Simulation summary

Compound	Symmetry	Functional	Result
CeNi3	P63/mmc	r²SCAN	distance to the convex hull 0.0 meV atom⁻¹; cohesive energy Ec 4.81 eV atom⁻¹; density of states at the Fermi level 0.91 per eV per atom; Sommerfeld constant without mass enhancement 8.56 mJ/(mol K²); D_calc 9.28 g cm⁻³
orthorhombic LiBaUTe₃	Cmcm, No. 63	r2SCAN+rVV10	distance to the convex hull 0.0 meV atom⁻¹; cohesive energy Ec 4.36 eV atom⁻¹; density of states at the Fermi level 0.04 per eV per atom; Sommerfeld constant without mass enhancement 0.54 mJ/(mol K²); D_calc 6.34 g cm⁻³; formation energy with SOC -1.442 eV atom⁻¹